{"formula": "IrBiS (iridium bismuth sulfide)", "sg": "P213", "case": "uniaxial [001] strain of -2.4%", "xc": "PBEsol", "remark": "doubtful", "directional harmonic mean hole mass ⟨1/m_h*⟩⁻¹ [m₀]": 0.396}
{"formula": "ScSbS3", "sg": "R-3m", "xc": "r2SCAN+D4", "magnetic moment per atom [μB per atom]": 0.00}
{"formula": "Mg5O4(OH)2", "sg": "P-3m1", "xc": "r2SCAN+rVV10", "theoretical density [g cm⁻³]": 3.21, "energy relative to competing phases [meV atom⁻¹]": 17, "cohesive energy E_c [eV per atom]": 4.95}
{"formula": "La5As4Bi", "sg": "I4/mmm", "xc": "LAK", "DOS within ~0.2 eV of E_F [states/eV per atom]": 0.055}
{"formula": "Al4Te3SeAt4", "sg": "P1", "xc": "r2SCAN+D3(BJ)", "mean interatomic distance between tellurium and its 3 nearest neighbouring atoms [angstrom]": 2.670}
{"formula": "orthorhombic CrVO4", "sg": "Cmcm", "case": "temperature: 300", "xc": "r2SCAN+U", "remark": "without scattering by spins", "maximum directional κ_L at 300 K from the r2SCAN+U phonon Boltzmann transport equation [W/(m K)]": 29.46, "directionally averaged isotopically pure lattice thermal conductivity κ_lat at 300 K from the Boltzmann transport equation with r²SCAN+U [W/(m K)]": 28.47, "κ_ph,a (300 K, r2SCAN+U BTE) [W/(m K)]": 29.46, "κ_lat,b (300 K, BTE, r²SCAN+U) [W/(m K)]": 26.47, "c-axis lattice thermal conductivity at 300 K from the Boltzmann transport equation with r2SCAN+U [W/(m K)]": 29.04}
{"formula": "BaIn2ThCl8 (barium indium thorium chloride)", "sg": "Pmmm", "xc": "r2SCAN with spin–orbit coupling", "spin-splitting energy ΔE (VB) [meV]": 0.00, "valence-band spin-splitting coefficient α [eV Å]": 0.00, "conduction-electron spin splitting [meV]": 0.00, "spin-splitting coefficient α for conduction electrons [eV Å]": 0.00}
{"formula": "K2Mg3O4 (potassium magnesium oxide)", "sg": "C2/c", "xc": "r2SCAN", "VB1–VB2 splitting [eV]": 0.00}
{"formula": "RbLiSeO3·2H2O", "sg": "P1", "xc": "r2SCAN", "formation energy [eV per atom]": -1.35}
{"formula": "Pd12AuIn3", "sg": "P4/mmm", "xc": "r2SCAN", "shear elastic modulus [GPa]": 42.3, "Young's modulus [GPa]": 117, "Poisson coefficient": 0.38, "theoretical density [g cm⁻³]": 11.9, "incompressibility K [GPa]": 165, "universal elastic anisotropy (A_U)": 2.3}
{"formula": "Nb-Pd-Pt compound NbPdPt", "sg": "Imm2", "xc": "r2SCAN", "ε″ (interband, 3 eV)": 23, "ε″ (interband, 5 eV)": 9.8}
{"formula": "GePo3O8", "sg": "Ia-3", "xc": "HSE06", "formation energy [eV per atom]": -1.07}
{"formula": "Al5C3N", "sg": "P63/mmc", "case": "N-site Si (Si_N)", "xc": "r2SCAN with HSE06 band edges", "unpaired-electron count n_unp at a net charge of +3": 0.00, "unpaired-electron count n_unp at a net charge of +2": 1, "unpaired-electron count n_unp at a net charge of +1": 0.00, "unpaired-electron count n_unp at a net charge of 0": 1, "unpaired-electron count n_unp at a net charge of -1": 0.00}
{"formula": "Rb2PdPtO4 (rubidium palladium platinum oxide)", "sg": "Amm2", "case": "+2.4% equibiaxial strain in (100)", "xc": "LDA", "computed energy band gap [eV]": 0.00}
{"formula": "Rb3Fe2S4", "sg": "Pnma", "xc": "r2SCAN+rVV10", "Rb 4p orbital occupancy per atom": 6.0, "occupied Rb 4p band center relative to the valence band maximum [eV]": -11.18, "Fe 3d orbital occupancy per atom": 6.3, "occupied Fe 3d band center relative to the valence band maximum [eV]": -3.45, "S 3p orbital occupancy per atom": 5.1, "occupied S 3p band center relative to the valence band maximum [eV]": -2.62}
{"formula": "Hf-In-Pt compound HfIn5Pt4", "sg": "C2/m", "xc": "vdW-DF2", "DOS within ~0.4 eV of E_F [states/eV per atom]": 0.291}